{"compound": "K3OCl(1 0 0) slab", "space_group": "Pnma, #62", "system": "terminated by 2 K, with Cl beneath, from the bulk band edges", "method": "r2SCAN+rVV10", "remark": "The ionisation energy lies outside the usual range, so it may be wrong", "E_vac − E_CBM [eV]": 0.04}
{"compound": "interface between Al3Sc(111) and InTaO4(010)", "method": "r2SCAN+rVV10", "interfacial spacing d [angstrom]": 1.75}
{"compound": "I-42d CuInSe2(110) on I-42d CuAlTe2(110)", "method": "HSE06", "VBO (CuInSe2 − CuAlTe2) [eV]": -0.29}
{"compound": "C5H5N3OS", "space_group": "P21/c, #14", "method": "r2SCAN+rVV10 shifted to the HSE06 gap", "refractive index at 589 nm for light polarized at 39° to a": 1.54, "n_b(589 nm)": 1.89, "principal refractive index at 589 nm (axis inclined 34° to c)": 2.00}
{"compound": "intermetallic Hf2RhGa3", "space_group": "P63/mmc, #194", "method": "r2SCAN", "E_f [eV per atom]": -0.66}
{"compound": "intermetallic Hf6NiIr5", "space_group": "Immm, #71", "method": "r2SCAN", "unscreened free-carrier plasma energy ħω_p [eV]": 4.49, "minimum unscreened ħω_p over polarizations [eV]": 3.46, "lowest plasmon energy [eV]": 16.16, "plasmonic figure of merit −ε′/ε″ at 633 nm": 0.06, "solar absorptance α_s (opaque) [%]": 41, "luminous transmittance T_lum for a 10 nm thin film [%]": 36}
{"compound": "Au2Bi contact to AlN(0001)", "method": "r2SCAN with HSE06 band edges", "remark": "this method failed its lab check", "Schottky barrier height for electrons [eV]": 2.23, "Schottky barrier height for holes [eV]": 3.38}
{"compound": "germanium difluoride", "space_group": "P212121, #19", "method": "r2SCAN+rVV10", "highest phonon frequency ω_max [cm-1]": 595, "highest LO phonon frequency at Γ [cm-1]": 595, "average phonon frequency ⟨ω⟩ [cm-1]": 216, "first-moment Debye temperature [K]": 415, "largest phonon band gap [cm-1]": 60, "ZPVE [meV atom⁻¹]": 40.2}
{"compound": "LiSrCuF6", "space_group": "P312", "system": "+1.5% uniaxial strain along [1-100]", "method": "HSE06", "lattice parameter along the a axis [angstrom]": 5.200, "unit-cell parameter c [angstrom]": 5.180, "calculated density [g/cm3]": 3.764, "average nearest-neighbor distance ⟨d_NN⟩ [angstrom]": 1.961, "minimum distance from F to its nearest neighbors [angstrom]": 1.883, "longest F–X distance (X = first-shell neighbor) [angstrom]": 2.047}
{"compound": "intermetallic HfTi5Zn6", "space_group": "Immm, #71", "method": "r2SCAN", "average Bader charge of Hf [e]": 1.05, "average Bader charge of Ti [e]": 1.08, "average Bader charge of Zn [e]": -1.07}
{"compound": "PbBiO2At", "space_group": "I4mm, #107", "method": "r2SCAN", "effective mass of electrons in the (001) plane [m_e]": 0.21, "effective electron mass in the c direction [m_e]": 5.0}
{"compound": "La2Cu2O2TeS", "space_group": "P4mm", "system": "Cu vacancy", "method": "r2SCAN with HSE06 band edges", "(0/−1) CTL above the VBM [eV]": 0.03, "(0/−1) CTL below the CBM [eV]": 2.27}
{"compound": "MgCuGa", "space_group": "Pnma", "method": "r2SCAN", "ρλ along the worst axis [×10⁻¹⁶ Ω m²]": 16.8}
{"compound": "orthorhombic AgCuS(100) on a rhombohedral KYS2(0001) substrate", "method": "r2SCAN+rVV10", "work of interfacial separation [J/m2]": 0.597, "minimum interfacial distance [angstrom]": 2.50, "interface dipole Δ [eV]": 3.06}
{"compound": "C8H18N2O9", "space_group": "P2/c, #13", "method": "HSE06", "theoretical direct gap E_g^dir [eV]": 6.72, "theoretical SOC-corrected band gap [eV]": 6.72}
{"compound": "Tb4Fe3B6", "space_group": "C2/m", "method": "r2SCAN", "E_f [eV per atom]": -0.39}
{"compound": "hexagonal Pm(0001) on a tetragonal CoPt(001) substrate", "method": "r2SCAN+rVV10", "work of interfacial separation [J/m2]": 4.09, "minimum interfacial distance [angstrom]": 2.74, "work function of Pm minus that of CoPt [eV]": -1.91}
{"compound": "A15 Ta3Sn", "method": "HSE06", "E_f [eV per atom]": -0.13}
{"compound": "Tl3SbS3", "space_group": "R3m, #160", "method": "r2SCAN and r2SCAN+rVV10", "refractive index for light polarized perpendicular to the c axis": 3.090, "refractive index for light polarized along the c axis": 2.860}
{"compound": "potassium iron titanium sulfide (KFeTiS3)", "space_group": "Cmcm, #63", "method": "r2SCAN", "principal component of the electric field gradient at the potassium site [×10²¹ V/m²]": 1.34, "η_Q(K)": 0.95, "K quadrupolar coupling magnitude [MHz]": 1.96, "K NQR frequency ν_NQR (highest line) [MHz]": 1.12, "principal component of the electric field gradient at the iron site [×10²¹ V/m²]": 3.67, "η_Q(Fe)": 0.86}
{"compound": "intermetallic ScZrCo2", "space_group": "Fm-3m, #225", "method": "r2SCAN", "remark": "metallic, and in good metals electrons carry most of the heat", "bulk modulus divided by modulus of rigidity": 1.68, "v_l [km/s]": 5.76, "v_t [km/s]": 3.32, "Debye sound velocity v_D [km/s]": 3.69, "Debye temperature (Θ_D) [K]": 436, "minimum lattice thermal conductivity [W/(m·K)]": 1.1}
{"compound": "intermetallic NbMn12", "space_group": "I-4m2, #119", "method": "r2SCAN", "largest spin magnetic moment in an atom-centered sphere [Bohr magnetons]": 3.65, "stabilization energy of the best altermagnetic state over the best competing magnetic state [meV per magnetic atom]": -8.0}
{"compound": "calcium manganese iridium germanide (CaMnIrGe2)", "space_group": "I-4m2, #119", "system": "(0 0 1) surface, Ge-terminated, with MnIr beneath", "method": "r2SCAN", "work function φ [eV]": 4.65}
{"compound": "copper iridium chloride (Cu5IrCl12)", "space_group": "C2/m, #12", "system": "193Ir Mössbauer parameters", "method": "r2SCAN+rVV10", "δ_IS (Ir, rel. to Ir metal) [mm/s]": -1.79}